DFT results

r2SCAN+rVV10 predicts that triclinic Mo₂O₁₁PbSe₂ (P1̄) has a Pb 6s electron count per atom (filled states) of 1.9, a lead 6s band centre (filled states only, valence band top at zero) of -4.91 eV, a Pb 6p electron count per atom (filled states) of 0.8, a lead 6p band centre (filled states only, valence band top at zero) of -3.47 eV, a Mo 4d electron count per atom (filled states) of 3.4 and a molybdenum 4d band centre (filled states only, valence band top at zero) of -4.41 eV.
r2SCAN+U predicts that Mn2IrO6 (Pnnm) has a Mn 3d electron count per atom (filled states) of 4.8, an EF-referenced center of mass of the occupied Mn 3d partial DOS of -4.76 eV, an Ir 5d electron count per atom (filled states) of 6.5, an EF-referenced center of mass of the occupied Ir 5d partial DOS of -3.71 eV, an O 2p electron count per atom (filled states) of 4.9 and an EF-referenced center of mass of the occupied O 2p partial DOS of -4.26 eV.